Calculated properties

formula, space group, case, functional, result
monoclinic C15H16FeO2, P2_1, 57Fe Mössbauer spectrum, r2SCAN+rVV10, Fe isomer shift relative to α-Fe 0.41 mm/s; Mössbauer quadrupole splitting of iron 2.00 mm/s; principal component of the electric field gradient at the iron site 12.0 ×10²¹ V/m²; Fe quadrupolar asymmetry parameter ηQ 0.04
cubic Sn2FeLa6, Fm-3m, 57Fe Mössbauer spectrum, r2SCAN, Fe isomer shift relative to α-Fe -0.66 mm/s; Mössbauer quadrupole splitting of iron 0.00 mm/s
C18H9Cl3FeI2, P-1, 57Fe Mössbauer spectrum, r2SCAN+rVV10, Fe isomer shift relative to α-Fe 0.40 mm/s; Mössbauer quadrupole splitting of iron 1.83 mm/s; principal component of the electric field gradient at the iron site 10.9 ×10²¹ V/m²; Fe quadrupolar asymmetry parameter ηQ 0.21